Computed values

Task: estimate the DFT (r2SCAN) result for Sr2GaSi (space group Amm2) (remark: metallic, and in good metals electrons carry most of the heat).
Answer: ratio of bulk modulus to shear modulus 1.30, longitudinal speed of sound 4.56 km/s, speed of sound (transverse waves) 2.81 km/s, average acoustic velocity 3.10 km/s, Debye characteristic temperature 299 K and minimum lattice thermal conductivity 0.59 W/(m·K)

Task: estimate the DFT (r2SCAN) result for a HgGa4As4S(11-20) slab (space group R3m) (outermost layer HgGa4As4S, subsurface HgGa4As4S).
Answer: mean of the two principal surface stresses (tension positive) 0.5 N/m

Q: What does r²SCAN+U give for BaCu2(PO4)2·H2O (space group P212121)?
A: The maximum sphere-projected spin moment is 0.73 Bohr magnetons and the stabilization energy of the best altermagnetic state over the best competing magnetic state is -1.8 meV per magnetic atom.

Q: What does r²SCAN with HSE06 band edges give for the Cl(S) defect in Dy2OS2 (space group Pnma) (4c site (0.32, 0.25, 0.55), most favorable growth conditions for this defect) (remark: further charges may be stable)?
A: The ΔH_f (E_F = E_VBM + E_g/2) is -0.53 eV.

Q: What does r²SCAN+SOC give for BaZnB2O5 (space group C2)?
A: The valence-band spin splitting is 14 meV and the conduction-electron spin splitting is 0.00 meV.

Q: What does DFT (r2SCAN) give for ScZrAl2 (space group P4/mmm)?
A: The Im ε_inter at ħω = 0.5 eV is 34, the Im ε_inter at ħω = 0.75 eV is 34, the Im ε_inter at ħω = 1 eV is 28, the Im ε_inter at ħω = 1.25 eV is 22, the Im ε_inter at ħω = 1.5 eV is 19 and the Im ε_inter at ħω = 2 eV is 18.

Q: What does r²SCAN+U give for Li4CrNbW2O12 (space group P1)?
A: The separation of the two highest valence bands in the VBM spin channel is 0.04 eV.

Q: What does DFT (r2SCAN) give for ZrAs2O7 (space group C2/c) (300 K)?
A: The median phonon mean free path for heat conduction is 33 nm, the median speed of heat-carrying phonons is 2.7 km/s and the median heat-carrier lifetime is 11 ps.